Simulation summary

Compound; Space group; Functional; Reflectivity at 450 nm [%]; Reflectivity at 550 nm [%]; Reflectivity at 633 nm [%]; Reflectivity at 650 nm [%]
LiYbNb2O6F; I-4m2; DFT (r2SCAN); 11; 9; 9; 9
ScMgCo4B4; P4/mmm; DFT (r2SCAN); 48; 52; 53; 53
antiperovskite Sc3InC; Pm-3m; DFT (r2SCAN); 56; 47; 42; 42
YCu4Ag; F-43m; DFT (r2SCAN); 51; 61; 58; 57